DFT results

According to PBEsol+DMFT, Ti₄TaGe₅ (P4/mmm, no. 123) has a linear specific heat coefficient γ of 17.52 mJ/(mol K²).

According to PBEsol+DMFT, Co₃PdTe₈ (C2/m, no. 12) (-1.6% [010] uniaxial strain) has a linear specific heat coefficient γ of 13.73 mJ/(mol K²).

At the PBEsol+DMFT level, WMo₂TaO₈ (P2/m, no. 10) shows a linear specific heat coefficient γ of 22.54 mJ/(mol K²).

According to PBEsol+DMFT, CoPtZrSi₂ (F222, no. 22) has a linear specific heat coefficient γ of 7.940 mJ/(mol K²).

According to PBEsol+DMFT, HfCoGa5 (P4/mmm) has a linear specific heat coefficient γ of 6.111 mJ/(mol K²).

According to PBEsol+DMFT, a (100)-oriented film of TiAu (around 14 angstroms thick, outermost gold swapped out for silver) has a linear specific heat coefficient γ of 14.158 mJ/(mol K²).

According to PBEsol+DMFT, Rh₂CuSn (I4/mmm, no. 139) has a linear specific heat coefficient γ of 4.656 mJ/(mol K²).

According to PBEsol+DMFT, HfTiGe₂Se₈ (I4̄, no. 82) has a linear specific heat coefficient γ of 5.69 mJ/(mol K²).

At the PBEsol+DMFT level, FeCoSi (Pnma, no. 62) (under an applied pressure of 2.5 GPa) shows a linear specific heat coefficient γ of 17.037 mJ/(mol K²).

At the PBEsol+DMFT level, IrCuO3 (C2/m) shows a linear specific heat coefficient γ of 15.345 mJ/(mol K²).

According to PBEsol+DMFT, TiAu₂Cu (P4/mmm, no. 123) has a linear specific heat coefficient γ of 11.544 mJ/(mol K²).

At the PBEsol+DMFT level, MnAl6 (Cmcm) shows a linear specific heat coefficient γ of 5.425 mJ/(mol K²).

According to PBEsol+DMFT, the (100) surface of Ca2Ni2Zn (Immm) (4.1 Å film) has a linear specific heat coefficient γ of 5.235 mJ/(mol K²).

According to PBEsol+DMFT, TaRuAu (I4mm, no. 107) has a linear specific heat coefficient γ of 1.425 mJ/(mol K²).

At the PBEsol+DMFT level, CdCrRh₂ (P4/mmm, no. 123) shows a linear specific heat coefficient γ of 13.628 mJ/(mol K²).

At the PBEsol+DMFT level, a (0001) slab of PtNi₂Ge₄ (R3̄m, no. 166) (16.9 Å thick film) shows a linear specific heat coefficient γ of 6.006 mJ/(mol K²).

According to PBEsol+DMFT, ordered Nb₃Mo₀.₅W₁.₅ (Amm2, no. 38) has a linear specific heat coefficient γ of 8.930 mJ/(mol K²).

At the PBEsol+DMFT level, HfZrNbSb (I4/mmm, no. 139) shows a linear specific heat coefficient γ of 6.184 mJ/(mol K²).

At the PBEsol+DMFT level, VFe₂Cu (I4̄m2, no. 119) shows a linear specific heat coefficient γ of 83.28 mJ/(mol K²).

According to PBEsol+DMFT, Ni₄Ag (C2/m, no. 12) has a linear specific heat coefficient γ of 123.65 mJ/(mol K²).

According to PBEsol+DMFT, FeNi5Zn2C2 (I4/mmm) has a linear specific heat coefficient γ of 20.12 mJ/(mol K²).

According to PBEsol+DMFT, a (110) slab of ZrTiPd (I4mm, no. 107) (11.2 Å thick film) has a linear specific heat coefficient γ of 7.455 mJ/(mol K²).

According to PBEsol+DMFT, Ni2PtAg3Bi6 (R-3) (+0.5% biaxial strain in the (0001) plane) has a linear specific heat coefficient γ of 12.65 mJ/(mol K²).

At the PBEsol+DMFT level, Mg₂RhSi (P6₃/mmc, no. 194) shows a linear specific heat coefficient γ of 2.080 mJ/(mol K²).